Q: What does PBEsol+DMFT give for VW$_{3}$ [Immm] (biaxially strained by -2.4% in the (010) plane)?
A: The Sommerfeld coefficient is 4.308 mJ/(mol K²).

Q: What does PBEsol+DMFT give for MgZrNi$_{2}$ [Fm-3m]?
A: The Sommerfeld coefficient is 7.912 mJ/(mol K²).

Q: What does PBEsol+DMFT give for paramontroseite VO$_{2}$ [Pnma]?
A: The Sommerfeld coefficient is 27.159 mJ/(mol K²).

Task: estimate the r²SCAN result for Zn3Sn2O7 [Cmc21].
Answer: isochoric heat capacity C$_{V}$ at T = 50 K 38 J/(mol K), isochoric heat capacity C$_{V}$ at T = 100 K 101 J/(mol K), isochoric heat capacity C$_{V}$ at T = 200 K 187 J/(mol K), isochoric heat capacity C$_{V}$ at T = 298 K 233 J/(mol K), isochoric heat capacity C$_{V}$ at T = 600 K 280 J/(mol K) and isochoric heat capacity C$_{V}$ at T = 1000 K 292 J/(mol K)